{"compound": "PdSnF6", "space_group": "P-31c", "method": "DFT-r2SCAN", "mean combined spin moment of each Pd atom and the polarization it induces [Bohr magnetons]": 2}
{"compound": "ZnIn2SnAs4", "space_group": "I-42m", "system": "electrons as charge carriers", "method": "r2SCAN+SOC", "remark": "The undoped crystal's own electrons and holes change the coefficient by 10 μV/K or more up to 10¹⁸ per cm³ at 600 K and up to 10¹⁸ at 900 K, and the second set's often at heavier doping and lower temperature too. Those values hang on the gap, and on giving electrons and holes the same relaxation time. r2SCAN usually makes a gap too narrow. HSE06 gives these bands a gap of 0.49 eV", "Seebeck coefficient S at T = 900 K and doping concentration 1e+18 cm⁻³ [μV K⁻¹]": -100, "Seebeck coefficient S at T = 900 K and doping concentration 1e+19 cm⁻³ [μV K⁻¹]": -102}
{"compound": "CuNi2Si", "space_group": "P4/mmm", "method": "PBEsol+DMFT", "calculated band-gap energy [eV]": 0.00}
{"compound": "MnPt3Se8", "space_group": "C2/m", "method": "PBEsol+DMFT", "maximum long-time d-shell magnetic moment in the paramagnetic phase [Bohr magnetons]": 3.484, "maximum equal-time d-shell moment [Bohr magnetons]": 3.677}
{"compound": "rhombohedral CaCN2(11-20)/tetragonal ZnGeP2(101) stack, coincidence cell 3", "method": "r2SCAN+rVV10 with HSE06 band edges", "VBO (CaCN2 relative to ZnGeP2) [eV]": -1.33, "CBO (CaCN2 relative to ZnGeP2) [eV]": 1.66}
{"compound": "YMn0.75V0.25O3", "space_group": "Pnma", "system": "disordered solid solution", "method": "DFT-HSE06", "calculated band-gap energy [eV]": 1.50}
{"compound": "ScAl(BO3)2", "space_group": "R-3", "system": "electrons as charge carriers", "method": "r2SCAN+SOC", "Seebeck coefficient S at T = 600 K and doping concentration 1e+18 cm⁻³ [μV K⁻¹]": -838, "Seebeck coefficient S at T = 600 K and doping concentration 1e+19 cm⁻³ [μV K⁻¹]": -640, "Seebeck coefficient S at T = 600 K and doping concentration 1e+20 cm⁻³ [μV K⁻¹]": -442, "Seebeck coefficient S at T = 600 K and doping concentration 1e+21 cm⁻³ [μV K⁻¹]": -246}
{"compound": "amorphous Ti0.9Ga0.1O1.95 on a GaN substrate", "method": "r2SCAN with hybrid band edges", "remark": "a learned potential made the glass; this method failed a lab check: barrier for electrons", "CBO (Ti0.9Ga0.1O1.95 relative to GaN) [eV]": 0.733}
{"compound": "BaPt2P3", "space_group": "P2_1/c", "method": "r2SCAN+SOC", "remark": "The undoped crystal's own electrons and holes change the coefficient by 10 μV/K or more up to 10¹⁸ per cm³ at 300 K, up to 10²⁰ at 600 K and up to 10²⁰ at 900 K, and the second set's often at heavier doping and lower temperature too. Those values hang on the gap, and on giving electrons and holes the same relaxation time. r2SCAN usually makes a gap too narrow. HSE06 gives these bands a gap of 0.46 eV", "undoped electrical conductivity over relaxation time along the best-conducting direction at 300 K [×10¹⁸ per Ω m s]": 0.082, "undoped electrical conductivity over relaxation time along the best-conducting direction at 600 K [×10¹⁸ per Ω m s]": 1.4, "undoped electrical conductivity over relaxation time along the best-conducting direction at 900 K [×10¹⁸ per Ω m s]": 5.0, "undoped σ/τ along the second-best conducting axis at 300 K [×10¹⁸ per Ω m s]": 0.060, "undoped σ/τ along the second-best conducting axis at 600 K [×10¹⁸ per Ω m s]": 0.92, "undoped σ/τ along the second-best conducting axis at 900 K [×10¹⁸ per Ω m s]": 2.8}
{"compound": "ScIn2CrO6", "space_group": "R3", "method": "DFT-HSE06", "calculated band-gap energy [eV]": 3.58}
{"compound": "Ni2AuAl", "space_group": "P4/mmm", "system": "(111) surface, no spin", "method": "DFT-r2SCAN", "electron work function [eV]": 4.73}
{"compound": "MoCo2Ni", "space_group": "I-4m2", "method": "DFT-PBEsol", "longitudinal sound speed in the polycrystalline material [km/s]": 6.629, "polycrystalline transverse sound velocity [km/s]": 3.565, "elastic Debye temperature θD [K]": 528.1}
{"compound": "CaN2F2", "space_group": "C2/m", "method": "r2SCAN+SOC", "magnitude of the valence-band spin splitting [meV]": 0.00, "linear spin-splitting coefficient for holes [eV Å]": 0.00, "spin-splitting energy ΔE (CB) [meV]": 0.00, "k-linear conduction-band spin-splitting coefficient [eV Å]": 0.00}
{"compound": "GeTeS", "space_group": "Pmmn", "method": "r2SCAN+rVV10", "net magnetic moment μ [μB/atom]": 0.00}
{"compound": "orthorhombic LaRh(010)/cuprite Cu2O(110) interface", "method": "r2SCAN+rVV10", "remark": "this method failed a lab check: work of separation", "ideal work of separation [J m-2]": 2.46}
{"compound": "Ti2N", "space_group": "Pmmn", "system": "on the lattice of Mo2N", "method": "HSEsol", "average DOS within approximately ±0.2 eV of the Fermi level [states/eV per atom]": 0.628}